crystal, space group, case, theory, result
GeO₃Zn, Amm2, "ε_[010] = +0.8%, uniaxial", r2SCAN+D3(BJ)-ATM, lowest Γ-point phonon frequency excluding acoustic modes (imaginary reported as negative) 52.56 1/cm; ε_∞ (isotropic average) 3.120; polarization-averaged long-wavelength refractive index 1.766
AgLa₅, P4/mmm, +3% equibiaxial strain in (110), r2SCAN, lowest Γ-point phonon frequency excluding acoustic modes (imaginary reported as negative) 35.71 1/cm
CoNi₅PtRu, P4/mmm, -, r2SCAN, lowest Γ-point phonon frequency excluding acoustic modes (imaginary reported as negative) 110.0 1/cm
LiNaSe, P4/nmm, -, PET-OMat-S (machine-learned potential), lowest Γ-point phonon frequency excluding acoustic modes (imaginary reported as negative) 99.96 1/cm
Br₂Cl₄Cs₂Sn, C2/m, -, PBEsol, lowest Γ-point phonon frequency excluding acoustic modes (imaginary reported as negative) 34.27 1/cm; ε_∞ (isotropic average) 3.192; polarization-averaged long-wavelength refractive index 1.787
BaRuAs, P4/nmm, -1% biaxial strain in the (001) plane, HSE06, lowest Γ-point phonon frequency excluding acoustic modes (imaginary reported as negative) 63.10 1/cm
Al₂BaH₂, P3̄m1, -, PBEsol, lowest Γ-point phonon frequency excluding acoustic modes (imaginary reported as negative) 140.2 1/cm
orthorhombic O₄SnW, -, "(100)-plane biaxial strain: +2.25%, cell clamped out of plane", r2SCAN, lowest Γ-point phonon frequency excluding acoustic modes (imaginary reported as negative) -47.96 1/cm
C₂TaTi₂V, Cm, -, PET-OMat-S (machine-learned potential), lowest Γ-point phonon frequency excluding acoustic modes (imaginary reported as negative) 158.6 1/cm
ordered In₀.₅Ga₀.₅S, P2₁/m, +0.8% equibiaxial strain in (010), HSE06, lowest Γ-point phonon frequency excluding acoustic modes (imaginary reported as negative) 36.72 1/cm
CrMnTa₂, P4/mmm, -, BEEF-vdW, lowest Γ-point phonon frequency excluding acoustic modes (imaginary reported as negative) 98.02 1/cm
Cd₂MgSe₃, Cmc2₁, +1% equibiaxial strain in (001), PBEsol, lowest Γ-point phonon frequency excluding acoustic modes (imaginary reported as negative) 37.21 1/cm
CoSi₂Zr₂, Immm, fixed Zr₂PdSi₂ cell, PBEsol, lowest Γ-point phonon frequency excluding acoustic modes (imaginary reported as negative) 149.4 1/cm
Cd₄SnTe₅, R3̄m, -, SevenNet-l3i5 (machine-learned potential), lowest Γ-point phonon frequency excluding acoustic modes (imaginary reported as negative) -27.68 1/cm
Al₃As₃GaSb, P3m1, +1.2% equibiaxial strain in (0001), r2SCAN, lowest Γ-point phonon frequency excluding acoustic modes (imaginary reported as negative) 47.98 1/cm
AsGaIn₅PSb₄, Cm, "ε_[100] = -0.5%, uniaxial", PBEsol, lowest Γ-point phonon frequency excluding acoustic modes (imaginary reported as negative) 30.36 1/cm